Computed values

At the MACE-MPA-0 (machine-learned potential) level, RbS₂Yb (No. 194) (remark: doubtful: it relaxed to a cell whose proportions differ from the given one's by over 8%) shows a conventional cell volume of 237.2 Å³ and a number of formula units Z of 2.
At the r2SCAN meta-GGA level, B₂Hf₂Mo (No. 65) shows a conventional cell volume of 133.6 Å³ and a number of atoms in the cell of 10.
According to RPBE, K₂Mn(SO₄)₂·2H₂O (No. 2) (remark: it relaxed far from the starting structure) has a conventional cell volume (38 atoms) of 550.2 Å³.
At the PET-OMAD-S+D3(BJ) (machine-learned potential) level, Au₂CaSe₂SiTe₂ (No. 5) shows a conventional cell volume (Z = 2) of 390.6 Å³.
At the r2SCAN+rVV10 level, BaBiPSr₂ (No. 123) shows a conventional cell volume (5 atoms) of 201.0 Å³.
At the r2SCAN meta-GGA level, TbHo3S6 (P21/m) shows a conventional cell volume (Z = 2) of 457.8 Å³.
At the r2SCAN meta-GGA level, N₂Se₃Tb₄ (No. 12) shows a conventional cell volume (Z = 2) of 416.5 Å³.
At the HSE06 hybrid DFT level, AtCdCl (No. 5) shows a conventional cell volume (12 atoms) of 520.6 Å³.
At the MACE-MPA-0 (machine-learned potential) level, Mn5Si2Al (I4/mmm) shows a conventional cell volume (16 atoms) of 181.0 Å³.
At the GGA-PBE level, As₃In₄Sb (No. 215) shows a conventional cell volume of 250.8 Å³ and a number of formula units Z of 1.
At the rSCAN level, GeNbNi (No. 129) shows a conventional cell volume (Z = 2) of 85.85 Å³.
At the r2SCAN meta-GGA level, AgPd (No. 227) shows a conventional cell volume of 510.1 Å³ and a number of formula units Z of 16.
According to r2SCAN meta-GGA, Gd₂HfS₅ (No. 62) has a conventional cell volume of 658.2 Å³ and a number of atoms in the cell of 32.
According to GGA-PBEsol, HgPb₃Sn₂Te₆ (No. 12) has a conventional cell volume of 755.9 Å³ and a number of atoms in the cell of 24.
According to GFN1-xTB (tight binding), Co₃PtSi₈ (No. 65) has a conventional cell volume of 350.2 Å³ and a number of formula units Z of 2.
At the r2SCAN meta-GGA level, La₂Sb₂Si₃Sn (No. 69) shows a conventional cell volume of 774.6 Å³ and a number of formula units Z of 4.